cubic PuSi (plutonium monosilicide) in #225 was studied in HSE06 hybrid DFT (remark: not the ground state; without LO-TO splitting), where its maximum zone-center phonon frequency (no LO-TO splitting) equals 247 1/cm.